First-principles data

[DFT-HSE06] trigonal Cd₂MgO₃ in P3̄m1, no. 164: volume of the unit cell = 70.74 Å³, number of formula units Z = 1, volume per atom = 11.79 Å³
[Stillinger-Weber (force field)] orthorhombic ZnCd₂Se₂Te in Imm2, no. 44: cell volume V (12 atoms) = 334.8 Å³
[r2SCANh] monoclinic Ta₈GaLu₇O₃₂ in C2, no. 5: conventional cell volume = 1149 Å³, number of atoms in the cell = 96
[revPBE] rhombohedral AuSbTeSe in R3m, no. 160: conventional cell volume (hexagonal axes, Z = 3) = 317.6 Å³
[PET-MAD-S 1.6 (machine-learned potential)] SrInBi2 in C2/m: cell volume (Z = 2) = 249.5 Å³, volume per atom = 31.19 Å³
[DFT-PBEsol] VNbTiRu3 in P4mm: volume of the unit cell (6 atoms) = 85.41 Å³
[DFT-PBE] Ni3Fe in Fm-3m: cell volume V = 179.2 Å³, number of formula units Z = 4
[DFT-PBE] Hf2VMoSi4 in Pmmm: volume of the conventional unit cell = 124.9 Å³, number of formula units Z = 1, volume per atom = 15.62 Å³
[EAM (force field)] orthorhombic Cu₄AgPt₃ in Pmm2, no. 25: cell volume V = 105.9 Å³, number of atoms in the cell = 8
[DFT-PBEsol] monoclinic ordered Mg₀.₅Hg₀.₅Te in Cm, no. 8: unit-cell volume = 542.5 Å³, number of atoms in the cell = 16
[r2SCAN+U+rVV10] trigonal In₂Zn₂Se₅ in P3m1, no. 156: conventional cell volume = 226.0 Å³, number of atoms in the cell = 9
[DFT-r2SCAN] hexagonal ordered Ta₀.₅Nb₀.₅Ir₃ in P6̄m2, no. 187: cell volume = 119.0 Å³, number of atoms in the cell = 8